Computed values

thallium barium lanthanum fluoride (TlBaLaF6) (space group I4mm) by DFT (PBEsol) → conventional cell volume 339.8 Å³, number of atoms in the cell 18
Na4FeO4 (sodium ferrate(IV)) (space group P-1) by DFT (r2SCAN) → conventional cell volume 236.3 Å³, number of formula units Z 2
MnCo2In3 intermetallic (space group Cmmm) by DFT (r2SCAN) → conventional cell volume 221.2 Å³, number of atoms in the cell 12, volume per atom 18.43 Å³
AgHg2BSe2S2 (space group Pmn21) by DFT (PBEsol) → conventional cell volume (16 atoms) 348.3 Å³